formula  space group  method  cell volume V (hexagonal axes) [Å³]  number of atoms in the cell
rhombohedral La6IrO12  R-3  HSE06  906.2  57